Simulation summary

According to r²SCAN with HSE06's shift, amorphous Hf76Ti24 oxide (remark: a learned potential made the glass) has a calculated optical band gap (Tauc) of 4.332 eV and a RI at 633 nm of 2.163. At the r²SCAN with HSE06's shift level, SiZrBaON glass (30.4 at.% Si, 4.7 at.% Zr, 4.3 at.% Ba, 32.1 at.% O and 28.4 at.% N) (remark: a learned potential made the glass) shows a calculated optical band gap (Tauc) of 3.794 eV and a RI at 633 nm of 1.860. At the r²SCAN with HSE06's shift level, ZrLaMgHfON glass (13.5 at.% Zr, 12.3 at.% La, 9.5 at.% Mg, 4.4 at.% Hf, 53 at.% O and 7.2 at.% N) (remark: a learned potential made the glass) shows a calculated optical band gap (Tauc) of 4.178 eV and a RI at 633 nm of 2.126. At the r²SCAN with HSE06's shift level, Se-S-Ge-Si glass (26 at.% S, 23 at.% Ge and 11 at.% Si, balance Se) (remark: a learned potential made the glass; this method failed a lab check: Tauc gap, between like materials) shows a calculated optical band gap (Tauc) of 1.742 eV. At the r²SCAN with HSE06's shift level, amorphous Zr52Al24Si19Hf5 oxynitride with 36% N (remark: a learned potential made the glass) shows a calculated optical band gap (Tauc) of 3.608 eV and a RI at 633 nm of 2.233. At the r²SCAN with HSE06's shift level, amorphous Ge28As23Te30Se19 (remark: a learned potential made the glass; this method failed a lab check: Tauc gap, between like materials) shows a calculated optical band gap (Tauc) of 0.709 eV. At the r²SCAN with HSE06's shift level, aluminum strontium boron silicon oxide glass (Sr/(Al+Sr+B+Si) = 0.3, B/(Al+Sr+B+Si) = 0.27, Si/(Al+Sr+B+Si) = 0.06) (remark: a learned potential made the glass) shows a calculated optical band gap (Tauc) of 5.898 eV and a RI at 633 nm of 1.626. According to r²SCAN with HSE06's shift, amorphous B69Ca17Al14 oxide (remark: a learned potential made the glass) has a calculated optical band gap (Tauc) of 7.127 eV and a RI at 633 nm of 1.571. At the r²SCAN with HSE06's shift level, amorphous Hf56Sc25Si11Al8 oxide (remark: a learned potential made the glass) shows a calculated optical band gap (Tauc) of 5.569 eV and a RI at 633 nm of 1.998. At the r²SCAN with HSE06's shift level, silicon aluminum zinc barium oxide glass (Al/(Si+Al+Zn+Ba) = 0.23, Zn/(Si+Al+Zn+Ba) = 0.21, Ba/(Si+Al+Zn+Ba) = 0.11) (remark: a learned potential made the glass) shows a calculated optical band gap (Tauc) of 5.137 eV and a RI at 633 nm of 1.620. According to r²SCAN with HSE06's shift, Te-Se-Sb-Si glass (32 at.% Se, 20 at.% Sb and 13 at.% Si, balance Te) (remark: a learned potential made the glass; this method failed a lab check: Tauc gap, between like materials) has a calculated optical band gap (Tauc) of 1.08 eV. At the r²SCAN with HSE06's shift level, amorphous Hf53Al39Nb8 oxide (remark: a learned potential made the glass) shows a calculated optical band gap (Tauc) of 4.568 eV and a RI at 633 nm of 1.971. According to r²SCAN with HSE06's shift, SiAlCaON glass (28.1 at.% Si, 8 at.% Al, 4 at.% Ca, 34.7 at.% O and 25.1 at.% N) (remark: a learned potential made the glass) has a calculated optical band gap (Tauc) of 5.346 eV and a RI at 633 nm of 1.773. According to r²SCAN with HSE06's shift, amorphous Hf40Ti38Al22 oxide (remark: a learned potential made the glass) has a calculated optical band gap (Tauc) of 4.151 eV and a RI at 633 nm of 2.129. According to r²SCAN with HSE06's shift, SiBAlON glass (17.6 at.% Si, 15.5 at.% B, 8.8 at.% Al, 30.8 at.% O and 27.3 at.% N) (remark: a learned potential made the glass) has a calculated optical band gap (Tauc) of 4.941 eV and a RI at 633 nm of 1.739. At the r²SCAN with HSE06's shift level, amorphous Ta54Y29Zr17 oxide (remark: a learned potential made the glass) shows a calculated optical band gap (Tauc) of 4.943 eV and a RI at 633 nm of 2.099.